Calculated properties

[r²SCAN] Nb15MoO41 in C2: magnetic moment = 0.02 μB per atom
[HSE06+D3] PoTe₂ in P3̄m1: magnetic moment = 0.00 μB per atom
[r²SCAN] ZnCa₄O₅ in R3̄m: magnetic moment = 0.00 μB per atom
[PBEsol+SOC] Ba2SrMn2O8 in R-3m, -1.5% biaxial strain in the (0001) plane: magnetic moment = 0.31 μB per atom
[r²SCAN] TaAsTe in Immm: magnetic moment = 0.00 μB per atom
[r²SCAN] FeY₂ in C2/m: magnetic moment = 0.00 μB per atom
[r2SCAN+U] V₂Cr₄O₉ in P3̄c1: magnetic moment = 0.00 μB per atom
[vdW-DF-cx] Pd₂BiTe₃ in Cm: magnetic moment = 0.00 μB per atom
[r²SCAN] K2SrF4 in I-42d: magnetic moment = 0.00 μB per atom
[GGA-PBEsol] MnRu2Co3 in C2/m, on the lattice of MnFe2Co3: magnetic moment = 1.06 μB per atom
[r²SCAN] Ni₂Co₃Fe in Cmmm: magnetic moment = 1.62 μB per atom
[r²SCAN] Sc₃Er₂S₆ in C2/m (remark: 4f moments left out): magnetic moment = 0.00 μB per atom
[r²SCAN] NaBa4Sc2B8O18ICl2 in P42nm: magnetic moment = 0.00 μB per atom
[r²SCAN] Ga₂Co₂La₃N₃ in I4/mmm: magnetic moment = 0.00 μB per atom
[r²SCAN] SnTaSc in P4/nmm: magnetic moment = 0.14 μB per atom
[BEEF-vdW] Fe₄YGe₂, (100)-oriented film, around 7 Å in thickness: magnetic moment = 0.71 μB per atom